Computed values

We ran PBE on PdAuSn8 (C222) (+2% biaxial strain in the (001) plane, other dimensions held) (remark: doubtful: the k-mesh, or the interpolation on it, may be too coarse) and found that its DOS near EF (about ±0.2 eV) is 0.474 states/eV per atom.
We ran PBEsol+SOC on rhombohedral WSiC2 (R3m) and found that its DOS near EF (about ±0.2 eV) is 0.362 states/eV per atom and its average band velocity magnitude at EF is 3.395 10⁵ m/s.
When tetragonal Cu2LaSi2 (I4/mmm) is calculated with rev-vdW-DF2, the DOS near EF (about ±0.2 eV) is 0.284 states/eV per atom.
We ran PBEsol+SOC on AlB2-type HfB2 (P6/mmm) (+4.5% shear strain between [1-100] and [11-20]) and found that its DOS near EF (about ±0.2 eV) is 0.097 states/eV per atom.
When hexagonal zinc monoselenide (ZnSe) (P63/mmc) is calculated with PBE (remark: doubtful), the DOS near EF (about ±0.2 eV) is 0.089 states/eV per atom.
We ran PBE on trigonal MoHfN (P3m1) and found that its DOS near EF (about ±0.2 eV) is 0.309 states/eV per atom and its average band velocity magnitude at EF is 5.718 10⁵ m/s.
We ran r2SCAN on AlB2-type YB2 (P6/mmm) (-2.4% biaxial strain in the (0001) plane) and found that its DOS near EF (about ±0.2 eV) is 0.302 states/eV per atom, its average band velocity magnitude at EF is 6.563 10⁵ m/s, its intraband plasma frequency ωp (isotropic average) is 5.487 eV, its Drude plasma frequency for light polarized in the basal plane is 5.758 eV, its ωp ∥ c is 4.898 eV and its direction-averaged ρλ is 11.07 10⁻¹⁶ Ω m².
When hcp elemental cadmium (P63/mmc) (+3% shear deformation between [0001] and [11-20]) is calculated with PBE, the DOS near EF (about ±0.2 eV) is 0.301 states/eV per atom, the average band velocity magnitude at EF is 11.99 10⁵ m/s, the E_strain is 0.112 meV atom⁻¹ and the shearing stress (τ) is 0.105 GPa.
We ran r2SCAN on fluorite-type cobalt disilicide (Fm-3m) and found that its DOS near EF (about ±0.2 eV) is 0.320 states/eV per atom and its average band velocity magnitude at EF is 7.998 10⁵ m/s.
When CuAu-type BiNa is calculated with PBEsol, the DOS near EF (about ±0.2 eV) is 0.352 states/eV per atom and the average band velocity magnitude at EF is 11.18 10⁵ m/s.
When Ti4V2CN (P-3m1) (on the lattice of Ti4Al2CN) is calculated with PBEsol, the DOS near EF (about ±0.2 eV) is 1.216 states/eV per atom.
We ran WC on Ti2AlC MAX phase (P63/mmc) (-1.5% biaxial strain in the (0001) plane) and found that its DOS near EF (about ±0.2 eV) is 0.365 states/eV per atom.
We ran LDA (VWN) on a (10-11) slab of hexagonal Au2La (P6/mmm) (film thickness 10.8 Å) and found that its DOS near EF (about ±0.2 eV) is 0.786 states/eV per atom.
When orthorhombic AlCuRuNb (Pmmm) is calculated with PBEsol, the DOS near EF (about ±0.2 eV) is 0.512 states/eV per atom and the average band velocity magnitude at EF is 5.127 10⁵ m/s.
When Li2Ag4S3 (P-3m1) is calculated with PBE+D3(BJ) (remark: doubtful), the DOS near EF (about ±0.2 eV) is 0.105 states/eV per atom.
We ran r2SCAN on hexagonal WC (P-6m2) and found that its DOS near EF (about ±0.2 eV) is 0.130 states/eV per atom, its intraband plasma frequency ωp (isotropic average) is 3.123 eV, its Drude plasma frequency for light polarized in the basal plane is 3.152 eV, its ωp ∥ c is 3.065 eV, its direction-averaged ρλ is 28.26 10⁻¹⁶ Ω m² and its resistivity–mean free path product in the basal plane is 26.69 10⁻¹⁶ Ω m².
Measurements on IrNb (P4/mmm) find a Young's modulus of 268 GPa (L1_0). When CuAu-type IrNb is calculated with LDA, the DOS near EF (about ±0.2 eV) is 0.788 states/eV per atom, the average band velocity magnitude at EF is 6.443 10⁵ m/s, the GH is 119.7 GPa, the modulus of elasticity (Hill average) is 316.4 GPa, the C11 is 487.4 GPa and the C12 is 146.6 GPa.
When hcp yttrium (P63/mmc) (pressure: 2 GPa) is calculated with SCAN, the DOS near EF (about ±0.2 eV) is 1.827 states/eV per atom and the average band velocity magnitude at EF is 2.813 10⁵ m/s.
When tetragonal Al3NiCoRu (P4mm) is calculated with PBEsol, the DOS near EF (about ±0.2 eV) is 0.401 states/eV per atom, the GH is 110.2 GPa, the modulus of elasticity (Hill average) is 277.3 GPa, the C11 is 291.7 GPa, the C12 is 145.9 GPa and the C13 is 128.4 GPa.
We ran r2SCAN on trigonal ZrHfCN (P3m1) and found that its DOS near EF (about ±0.2 eV) is 0.285 states/eV per atom, its average band velocity magnitude at EF is 5.603 10⁵ m/s, its intraband plasma frequency ωp (isotropic average) is 4.470 eV, its Drude plasma frequency for light polarized in the basal plane is 3.732 eV, its ωp ∥ c is 5.664 eV and its direction-averaged ρλ is 14.38 10⁻¹⁶ Ω m².
We ran PBEsol on Ru2GeSi (P4/mmm) and found that its DOS near EF (about ±0.2 eV) is 0.148 states/eV per atom, its intraband plasma frequency ωp (isotropic average) is 5.887 eV, its Drude plasma frequency for light polarized in the basal plane is 6.157 eV, its ωp ∥ c is 5.307 eV, its direction-averaged ρλ is 15.21 10⁻¹⁶ Ω m² and its resistivity–mean free path product in the basal plane is 14.15 10⁻¹⁶ Ω m².
In experiments on unstrained Ag (Fm-3m), the plasma energy is 9.1 eV (Drude model parameter), the plasma energy is 9.1 eV (Drude, interband term separate) and the plasma energy is 8.81 eV. When Ag (Fm-3m) (+0.75% biaxial strain in the (001) plane) is calculated with r2SCAN, the DOS near EF (about ±0.2 eV) is 0.259 states/eV per atom, the average band velocity magnitude at EF is 14.71 10⁵ m/s, the intraband plasma frequency ωp (isotropic average) is 9.316 eV, the Drude plasma frequency for light polarized in the basal plane is 9.318 eV, the ωp ∥ c is 9.314 eV and the direction-averaged ρλ is 8.503 10⁻¹⁶ Ω m².
We ran revPBE on orthorhombic MoGeSi (Fdd2) (remark: doubtful) and found that its DOS near EF (about ±0.2 eV) is 0.219 states/eV per atom.
We ran PBE+D3(BJ) on rock-salt ZnS (Fm-3m) (remark: doubtful) and found that its DOS near EF (about ±0.2 eV) is 0.113 states/eV per atom.
When D022 Ga3Nb (under biaxial strain of +1.5% in the (001) plane, other dimensions fixed) is calculated with LDA, the DOS near EF (about ±0.2 eV) is 0.161 states/eV per atom, the average band velocity magnitude at EF is 3.418 10⁵ m/s, the E_strain is 7.961 meV atom⁻¹ and the ⟨σ∥⟩ (tension positive) is 5.451 GPa.
We ran PBEsol+SOC on cubic Ca3SiN (Pm-3m) and found that its DOS near EF (about ±0.2 eV) is 0.758 states/eV per atom.
We ran vdW-DF on a (10-10) slab of trigonal MoTaN2 (P-3m1) (film thickness 5.0 Å) (remark: doubtful) and found that its DOS near EF (about ±0.2 eV) is 0.367 states/eV per atom.
We ran LDA on tetragonal ZnPb2Se2Te (I4/mmm) and found that its DOS near EF (about ±0.2 eV) is 0.119 states/eV per atom, its GH is 22.74 GPa, its modulus of elasticity (Hill average) is 60.28 GPa, its C11 is 94.55 GPa, its C12 is 50.40 GPa and its C13 is 23.92 GPa.
When RhAgCu2 (P3m1) is calculated with PBE, the DOS near EF (about ±0.2 eV) is 0.771 states/eV per atom and the average band velocity magnitude at EF is 4.178 10⁵ m/s.
When alpha-molybdenum diboride (pressure: 10 GPa) is calculated with r2SCAN, the DOS near EF (about ±0.2 eV) is 0.453 states/eV per atom and the average band velocity magnitude at EF is 6.993 10⁵ m/s.
We ran PBE on a 2D sheet of titanium(III) bromide (TiBr3) (uniaxial Δa/a0 = -1.5%, with a the shortest lattice vector) and found that its DOS near EF (about ±0.2 eV) is 0.420 states/eV per atom, its spin polarisation of the electronic states near the Fermi level is 99.88 %, its maximum spin magnetic moment on a single atom is 0.737 μB, its E_strain is 0.728 meV atom⁻¹ and its σ2D (uniaxial, tensile positive) is -0.412 N/m.
We ran vdW-DF2 on TiTaCu2 (Pmmm) and found that its DOS near EF (about ±0.2 eV) is 1.071 states/eV per atom and its average band velocity magnitude at EF is 3.595 10⁵ m/s.